Simulation summary

## Ba2Ca2Zn2BiAs3 (space group Cm)
r²SCAN results
average distance between Bi and its 2 nearest neighbours: 2.893 Å
average distance between As and its 2 nearest neighbours: 2.618 Å